DFT results

At the GGA-PBE level, orthorhombic RbSrVO₄ (space group Cmcm) shows a unit-cell volume of 496.2 Å³, a number of atoms in the cell of 28 and a volume per atom of 17.72 Å³.

At the HSE06 hybrid DFT level, Mg2Cd5Be3S10 (space group I-4) shows a unit-cell volume (Z = 4) of 1674 Å³ and a volume per atom of 20.92 Å³.

According to r2SCAN meta-GGA, wurtz-stannite Li₂CdSnS₄ has a unit-cell volume (Z = 2) of 365.1 Å³ and a volume per atom of 22.82 Å³.

According to CAM-B3LYP, orthorhombic Zn₂SnO₄ (zinc orthostannate) (space group Cmmm) has a unit-cell volume (Z = 2) of 164.9 Å³ and a volume per atom of 11.78 Å³.